DFT results

| Formula | Method | Remark | Cahill-Pohl minimum thermal conductivity at 300 K [W/(m K)] | Cahill-Pohl minimum thermal conductivity at high temperature [W/(m K)] | Longitudinal speed of sound [km/s] | Transverse speed of sound [km/s] |
|---|---|---|---|---|---|---|
| glassy La0.51Ti0.49O1.75 | r2SCAN+rVV10 | a learned potential made the glass | 0.88 | 0.99 | 5.15 | 2.58 |
| amorphous La90Zr10 oxynitride with 39% N | r2SCAN+rVV10 | a learned potential made the glass | 0.62 | 0.66 | 4.16 | 2.08 |
| melt-quenched amorphous In-Ga-Sn-Zn-O (cation ratio In:Ga:Sn:Zn = 40:26:23:11) | r2SCAN+rVV10 | a learned potential made the glass | 0.93 | 1.0 | 5.13 | 2.53 |
| glassy Ta0.57Bi0.43O2.07 | r2SCAN+rVV10 | a learned potential made the glass | 0.61 | 0.64 | 3.26 | 1.82 |
| amorphous Ge34Sb34Se32 | r2SCAN+rVV10 | a learned potential made the glass; its conductivities tend to be high | 0.36 | 0.37 | 2.89 | 1.64 |
| amorphous Ge48Te29Se23 | r2SCAN+rVV10 | a learned potential made the glass; its conductivities tend to be high | 0.33 | 0.34 | 2.66 | 1.49 |
| glassy Te0.7Ge0.15In0.15 | r2SCAN+rVV10 | a learned potential made the glass; its conductivities tend to be high | 0.25 | 0.25 | 2.33 | 1.26 |
| glassy Se0.48Te0.47Ge0.05 | r2SCAN+rVV10 | a learned potential made the glass; its conductivities tend to be high | 0.23 | 0.23 | 2.10 | 1.12 |